- Ti₆AlSiC₄ (#187): DFT (PBEsol) cell volume (12 atoms) 145.1 Å³
- ScMn₃C₂ (#38): r2SCAN meta-GGA volume of the unit cell 140.5 Å³, number of atoms in the cell 12